DFT results

the Pb/H-terminated diamond(100) interface was studied in r²SCAN, where its interface energy equals 0.69 J/m².
Within r2SCAN+rVV10 with HSE06 band edges, a vacancy on the H sublattice in C$_{16}$H$_{14}$CuIN$_{2}$S$_{3}$ (P$\bar{1}$, no. 2) (Wyckoff 2i, at 0.18 0.92 0.2 in direct coordinates) (remark: further charges may be stable) is found to have a zero phonon line (hole capture at charge -1) of 1.76 eV, a relaxation energy (hole capture at charge -1) of 0.43 eV and an emission peak if radiative (hole capture at charge -1) of 1.33 eV.
MgCo3(P2O7)2 (P21/c) was studied in r2SCAN+U, where its largest spin moment within a sphere equals 2.61 μB, its mean spin splitting in the top 1 eV of filled states equals 0.014 eV, its mean spin splitting in the bottom 1 eV of empty states equals 0.002 eV and its best other order less best altermagnet equals 0.7 meV per magnetic atom.
La3RhSn (Amm2) was studied in r²SCAN, where its mean Bader basin volume (La) equals 26.6 Å³, its mean Bader basin volume (Rh) equals 29.4 Å³ and its mean Bader basin volume (Sn) equals 45.0 Å³.
Au1 Ca2 Ga3 Zn4 (P$\bar{4}$m2, no. 115) was studied in r²SCAN, where its states at Fermi level with spin-orbit coupling equals 0.39 per eV per atom.
Within HSE, chalcopyrite AgInTe$_{2}$ (+0.75% axial strain in the [110] direction) is found to have a lowest optical phonon at the zone centre (negative if imaginary) of 32.30 cm⁻¹.
Bi1 Cd2 O6 Sc1 (R3, no. 146) (using the ScZn$_{2}$BiO$_{6}$ cell parameters) was studied in DD-RSH-CAM, where its computed band gap equals 4.5 eV.
Within SevenNet-0 (machine-learned potential), a neutral In-on-Ir antisite (4-fold site) in SrIr2In2 (P4/nmm) (30-atom cell, from the pure elements) is found to have a formation energy of -0.7 eV.
Within r2SCAN shifted to the HSE06 gap, B6 Bi3 O14 (P1, no. 1) is found to have a refractive index at long wavelengths of 2.53, an electronic permittivity of 6.39, a refractive index at 589 nm of 1.58, a birefringence at long wavelengths of 0.678, a birefringence at 589 nm of 0.753 and an onset of direct absorption at 1 per μm of 1.07 eV.
In1 O1 Sr3 (Pm$\bar{3}$m, no. 221) was studied in r2SCAN+rVV10, where its shear modulus equals 30.1 GPa, its Young's modulus equals 73.7 GPa, its Poisson ratio equals 0.22, its density equals 4.71 g/cm³, its hydrostatic bulk modulus equals 44.3 GPa and its universal anisotropy index equals 0.35.
Within r2SCAN, from the optical spectrum, Al2 Cu3 Sc1 (P$\bar{3}$m1, no. 164) is found to have a plasma energy of the free electrons of 5.41 eV.
Within r²SCAN, Ba3 Ir1 O6 (C2/m, no. 12) (remark: elastically unstable) is found to have an elastic constant (C46) of -17.1 GPa.
Within r2SCAN+D3(BJ), Bi1 Nb1 O4 (Cmc2$_{1}$, no. 36) (remark: doubtful: it includes the strain energy of another functional's geometry) is found to have a formation energy of -2.3 eV/atom.
CaDyCuTe3 (P21/m) was studied in r2SCAN+rVV10, where its nearest neighbours (Cu–Te) equals 2.67 Å, its nearest neighbours (Dy–Te) equals 3.00 Å and its nearest neighbours (Ca–Te) equals 3.17 Å.
A Sn atom occupying a Ga lattice site in Al2 Ca2 Ga1 (C2/m, no. 12) (site fraction 1/6) was studied in AM05, where its density of states within about 0.4 eV of the Fermi level equals 0.465 states/eV per atom.
Co4 Cu10 Mn1 S20 Sn5 (I$\bar{4}$, no. 82) was studied in r²SCAN, where its magnetic moment equals 0.0 μB/atom.
Within r²SCAN, Nb1 Pt1 Rh1 Ru1 (Pmmm, no. 47) is found to have a computed band gap of 0.0 eV.
Co1 Cs1 I4 Rb1 (P2$_{1}$/m, no. 11) was studied in r2SCAN+U+rVV10, where its energy above hull equals 0.0 meV/atom, its density equals 4.29 g/cm³ and its formation energy with spin-orbit coupling equals -1.147 eV/atom.
Within HSE06 with spin–orbit coupling, Ge1 Sn3 Te4 (R3m, no. 160) is found to have a undoped conductivity over relaxation time (a, 300 K) of 0.017 ×10¹⁸ per Ω m s, a undoped conductivity over relaxation time (a, 600 K) of 0.30 ×10¹⁸ per Ω m s, a undoped conductivity over relaxation time (a, 900 K) of 1.4 ×10¹⁸ per Ω m s, a undoped conductivity over relaxation time (c, 300 K) of 0.039 ×10¹⁸ per Ω m s, a undoped conductivity over relaxation time (c, 600 K) of 0.56 ×10¹⁸ per Ω m s and a undoped conductivity over relaxation time (c, 900 K) of 1.9 ×10¹⁸ per Ω m s.
Within r²SCAN, Cu9 Sn4 Sr1 (I4/mcm, no. 140) is found to have a field gradient Vzz (Sr) of -1.35 ×10²¹ V/m², a field gradient's asymmetry (Sr) of 0.00, a quadrupole coupling size (Sr) of 9.98 MHz, a highest NQR line (Sr) of 1.66 MHz, a field gradient Vzz (Sn) of 10.8 ×10²¹ V/m² and a field gradient's asymmetry (Sn) of 0.72.
Within LDA, Ag1 As1 Cu2 Se4 (I$\bar{4}$2m, no. 121) (remark: doubtful: it includes the strain energy of another functional's geometry) is found to have a formation energy of -0.1 eV/atom.
Ge4 La2 Mg1 Pd3 (P$\bar{4}$m2, no. 115) was studied in r²SCAN, where its states at the Fermi level equals 0.39 per eV per atom.
Ge3 Hf1 Ir3 Sc2 (Amm2, no. 38) was studied in r²SCAN, where its states at the Fermi level per eV per atom of its element (Sc 3d) equals 0.48, its states at the Fermi level per eV per atom of its element (Hf 5d) equals 0.59, its states at the Fermi level per eV per atom of its element (Ir 5d) equals 0.31, its states at the Fermi level per eV per atom of its element (Ge 4s) equals 0.010 and its states at the Fermi level per eV per atom of its element (Ge 4p) equals 0.19.
Within HSE, Co3 N5 Sr3 (P$\bar{1}$, no. 2) is found to have a computed band gap of 1.4 eV.
Within HSE, Ge1 O8 P2 Pb1 (C2/m, no. 12) is found to have a computed band gap of 6.1 eV.
Ge1 Hf2 Ir5 (Pbam, no. 55) was studied in r²SCAN, where its mean Bader charge (Hf) equals 1.90 e, its mean Bader charge (Ir) equals -0.83 e and its mean Bader charge (Ge) equals 0.37 e.
Within r2SCAN+U, Ca3 Mo2 O12 Si3 (Ia$\bar{3}$d, no. 230) is found to have a quadrupole coupling size (Mo) of 1.32 MHz, a highest NQR line (Mo) of 0.396 MHz, a field gradient Vzz (Si) of -1.60 ×10²¹ V/m², a field gradient's asymmetry (Si) of 0.00, a field gradient Vzz (O) of 6.45 ×10²¹ V/m² and a field gradient's asymmetry (O) of 0.54.
Within HSE, Ga2B2N3Sb (R3m) is found to have a volume of 12 Å³/atom.
CHN (I4mm, no. 107) (under 2 GPa pressure) was studied in r²SCAN, where its median energy of the optical transitions equals 9.550 eV.
Ge2 La3 Nb2 (Cmcm, no. 63) was studied in r²SCAN, where its volume equals 27 Å³/atom.
CsSc(HPO4)2 (P21/c) was studied in r²SCAN, where its field gradient Vzz (Cs) equals 6.98 ×10²¹ V/m², its field gradient's asymmetry (Cs) equals 0.38, its quadrupole coupling size (Cs) equals 0.579 MHz, its highest NQR line (Cs) equals 0.122 MHz, its field gradient Vzz (Sc) equals 1.15 ×10²¹ V/m² and its field gradient's asymmetry (Sc) equals 0.96.
Within PBEsol+DMFT, N3 Ti2 W2 (I4/mmm, no. 139) is found to have a largest lasting moment of a d shell in the paramagnet of 0.063 μB, a largest instantaneous moment of a d shell of 1.465 μB and a mass enhancement of the quasiparticles of 1.099.